Simulation summary

- ThBiSb [I4/mmm]: r²SCAN+rVV10 total spin moment 0.00 μB/formula unit
- K2NaAuO2 [Ibam]: r2SCAN meta-GGA total magnetic moment 0.00 μB per formula unit
- SrCo2Sb2 [I4/mmm]: r2SCAN meta-GGA total magnetic moment per formula unit 1.94 μB
- neodymium metaphosphate (NdP3O9) [C2221]: HSE06 hybrid DFT (remark: 4f moments left out) total magnetic moment per formula unit 0.00 μB
- Ti2CrMn2Fe [C2/m]: PBEsol+SOC (remark: doubtful; another spin order may be lower) total magnetic moment 2.71 μB per formula unit
- LiCoRhSb [P4/nmm]: r2SCAN meta-GGA magnetic moment per formula unit 0.6 μB
- Mg3CdS4 [P-43m]: r²SCAN+rVV10 total spin moment 0.00 μB/formula unit
- yttrium chromate(V) (YCrO4) [I41/amd]: r2SCAN meta-GGA total spin moment 1.00 μB/formula unit
- BiI2Cl [C2/m]: r²SCAN+D4 magnetic moment per formula unit 0.00 μB
- Mg7NiO8 [P4/nmm]: r²SCAN+U total magnetic moment 0.00 μB per formula unit
- γ-Fe2WO6: r²SCAN+U net moment 0.00 μB/formula unit
- Lu2RuO6 [C2/c]: HSE06 hybrid DFT net magnetic moment 0.00 μB/formula unit